Task: estimate the r2SCAN+U result for AgMnO3 (P-1).
Answer: mean Bader basin volume V_Bader of Ag 14.6 Å3, mean Bader basin volume V_Bader of Mn 6.7 Å3 and mean Bader basin volume V_Bader of O 11.6 Å3

Q: What does r²SCAN give for Ni5BaSb3 (Cmcm)?
A: The mean Bader basin volume V_Bader of Ba is 25.5 Å3, the mean Bader basin volume V_Bader of Ni is 14.2 Å3 and the mean Bader basin volume V_Bader of Sb is 22.8 Å3.

Task: estimate the r2SCAN+rVV10 result for Rb2PtI6 (Fm-3m).
Answer: mean Bader basin volume V_Bader of Rb 29.9 Å3, mean Bader basin volume V_Bader of Pt 18.4 Å3 and mean Bader basin volume V_Bader of I 45.1 Å3

Q: What does r2SCAN+rVV10 give for C11H14Cl2N2Sn (P-1)?
A: The mean Bader basin volume V_Bader of N is 13.3 Å3, the mean Bader basin volume V_Bader of H is 6.2 Å3, the mean Bader basin volume V_Bader of Sn is 14.1 Å3, the mean Bader basin volume V_Bader of C is 11.0 Å3 and the mean Bader basin volume V_Bader of Cl is 33.6 Å3.

Task: estimate the r2SCAN+U result for VGaO3 (Pnma).
Answer: mean Bader basin volume V_Bader of Ga 7.9 Å3, mean Bader basin volume V_Bader of V 8.0 Å3 and mean Bader basin volume V_Bader of O 11.3 Å3

Task: estimate the r²SCAN result for UPt2Ge2 (P4/nmm).
Answer: mean Bader basin volume V_Bader of U 21.3 Å3, mean Bader basin volume V_Bader of Pt 21.7 Å3 and mean Bader basin volume V_Bader of Ge 14.6 Å3

Q: What does r²SCAN give for AgLa7 (Fm-3m)?
A: The mean Bader basin volume V_Bader of La is 33.1 Å3 and the mean Bader basin volume V_Bader of Ag is 36.6 Å3.

Q: What does r²SCAN give for ZnAgMg2 (Pmmm)?
A: The mean Bader basin volume V_Bader of Mg is 6.3 Å3, the mean Bader basin volume V_Bader of Ag is 30.0 Å3 and the mean Bader basin volume V_Bader of Zn is 28.1 Å3.

Task: estimate the r2SCAN+rVV10 result for DyCl3 (Cmcm).
Answer: mean Bader basin volume V_Bader of Dy 14.7 Å3 and mean Bader basin volume V_Bader of Cl 26.4 Å3

Q: What does r²SCAN give for Al2Ce (Fd-3m)?
A: The mean Bader basin volume V_Bader of Ce is 22.5 Å3 and the mean Bader basin volume V_Bader of Al is 20.6 Å3.

Task: estimate the r²SCAN result for Y6C2NTe3 (C2/m).
Answer: mean Bader basin volume V_Bader of Y 15.2 Å3, mean Bader basin volume V_Bader of C 22.3 Å3, mean Bader basin volume V_Bader of N 19.5 Å3 and mean Bader basin volume V_Bader of Te 35.8 Å3

Task: estimate the r2SCAN+rVV10 result for Hf2Sb2S7 (Imm2).
Answer: mean Bader basin volume V_Bader of Hf 12.5 Å3, mean Bader basin volume V_Bader of Sb 26.8 Å3 and mean Bader basin volume V_Bader of S 26.0 Å3

Q: What does r2SCAN+rVV10 give for ZrYSb (P4/nmm)?
A: The mean Bader basin volume V_Bader of Y is 18.1 Å3, the mean Bader basin volume V_Bader of Zr is 20.3 Å3 and the mean Bader basin volume V_Bader of Sb is 37.4 Å3.

Q: What does r2SCAN+rVV10 give for Ca5O6H2 (P-3m1)?
A: The mean Bader basin volume V_Bader of Ca is 11.6 Å3, the mean Bader basin volume V_Bader of O is 16.6 Å3 and the mean Bader basin volume V_Bader of H is 2.7 Å3.

Q: What does r²SCAN give for SnBiLaO6 (P-31c)?
A: The mean Bader basin volume V_Bader of La is 19.6 Å3, the mean Bader basin volume V_Bader of Bi is 12.6 Å3, the mean Bader basin volume V_Bader of Sn is 10.0 Å3 and the mean Bader basin volume V_Bader of O is 15.5 Å3.

Task: estimate the r²SCAN result for BaTlIO6 (P-31c).
Answer: mean Bader basin volume V_Bader of Tl 16.6 Å3, mean Bader basin volume V_Bader of Ba 26.4 Å3, mean Bader basin volume V_Bader of I 8.6 Å3 and mean Bader basin volume V_Bader of O 16.4 Å3

Task: estimate the r²SCAN result for CrCo2Te6 (R3).
Answer: mean Bader basin volume V_Bader of Co 12.1 Å3, mean Bader basin volume V_Bader of Cr 12.2 Å3 and mean Bader basin volume V_Bader of Te 28.9 Å3

Task: estimate the r2SCAN+rVV10 result for PuCsP2S7 (P21/c).
Answer: mean Bader basin volume V_Bader of Cs 37.6 Å3, mean Bader basin volume V_Bader of Pu 20.4 Å3, mean Bader basin volume V_Bader of P 10.0 Å3 and mean Bader basin volume V_Bader of S 29.7 Å3

Task: estimate the r2SCAN+rVV10 result for PaTlRb2Te4 (P2/m).
Answer: mean Bader basin volume V_Bader of Rb 30.8 Å3, mean Bader basin volume V_Bader of Tl 32.0 Å3, mean Bader basin volume V_Bader of Pa 22.9 Å3 and mean Bader basin volume V_Bader of Te 49.8 Å3

Q: What does r²SCAN give for Zr2PdGe2 (P4/mbm)?
A: The mean Bader basin volume V_Bader of Zr is 15.0 Å3, the mean Bader basin volume V_Bader of Pd is 21.0 Å3 and the mean Bader basin volume V_Bader of Ge is 19.2 Å3.

Q: What does r²SCAN give for Ti3CP (Cmcm)?
A: The mean Bader basin volume V_Bader of Ti is 10.3 Å3, the mean Bader basin volume V_Bader of C is 13.3 Å3 and the mean Bader basin volume V_Bader of P is 21.1 Å3.

Q: What does r²SCAN give for PdNb5Ta4 (P4/mmm)?
A: The mean Bader basin volume V_Bader of Ta is 18.5 Å3, the mean Bader basin volume V_Bader of Nb is 16.7 Å3 and the mean Bader basin volume V_Bader of Pd is 19.8 Å3.

Task: estimate the r²SCAN result for La3CoWO6S3 (P63/m).
Answer: mean Bader basin volume V_Bader of La 18.0 Å3, mean Bader basin volume V_Bader of Co 8.8 Å3, mean Bader basin volume V_Bader of W 9.3 Å3, mean Bader basin volume V_Bader of O 12.5 Å3 and mean Bader basin volume V_Bader of S 21.5 Å3

Task: estimate the r²SCAN result for Mn2Pd3Ga (Cmmm).
Answer: mean Bader basin volume V_Bader of Mn 11.5 Å3, mean Bader basin volume V_Bader of Pd 17.7 Å3 and mean Bader basin volume V_Bader of Ga 12.2 Å3

Task: estimate the r²SCAN result for Ir2RuZr3 (Cmmm).
Answer: mean Bader basin volume V_Bader of Zr 12.8 Å3, mean Bader basin volume V_Bader of Ru 20.8 Å3 and mean Bader basin volume V_Bader of Ir 23.3 Å3

Task: estimate the r²SCAN result for Ga2Ti5Sb (I4/mcm).
Answer: mean Bader basin volume V_Bader of Ti 13.1 Å3, mean Bader basin volume V_Bader of Ga 21.4 Å3 and mean Bader basin volume V_Bader of Sb 29.4 Å3

Q: What does r²SCAN give for Ca6SbO8 (Fm-3m)?
A: The mean Bader basin volume V_Bader of Ca is 12.0 Å3, the mean Bader basin volume V_Bader of Sb is 11.8 Å3 and the mean Bader basin volume V_Bader of O is 16.9 Å3.

Task: estimate the r²SCAN result for SrAgScSe3 (C2/m).
Answer: mean Bader basin volume V_Bader of Ag 21.2 Å3, mean Bader basin volume V_Bader of Sr 19.3 Å3, mean Bader basin volume V_Bader of Sc 11.2 Å3 and mean Bader basin volume V_Bader of Se 32.0 Å3

Task: estimate the r²SCAN result for Ce2PH4 (R-3m).
Answer: mean Bader basin volume V_Bader of Ce 18.6 Å3, mean Bader basin volume V_Bader of P 24.7 Å3 and mean Bader basin volume V_Bader of H 7.9 Å3

Task: estimate the r²SCAN result for Nb5Ta7 (Cmmm).
Answer: mean Bader basin volume V_Bader of Ta 18.5 Å3 and mean Bader basin volume V_Bader of Nb 17.4 Å3

Task: estimate the r²SCAN result for Sn2In4Ba (Cmmm).
Answer: mean Bader basin volume V_Bader of Ba 31.5 Å3, mean Bader basin volume V_Bader of In 27.9 Å3 and mean Bader basin volume V_Bader of Sn 35.5 Å3

Q: What does r2SCAN+rVV10 give for Ca2Sc3Bi4 (P21/c)?
A: The mean Bader basin volume V_Bader of Ca is 15.3 Å3, the mean Bader basin volume V_Bader of Sc is 13.5 Å3 and the mean Bader basin volume V_Bader of Bi is 43.9 Å3.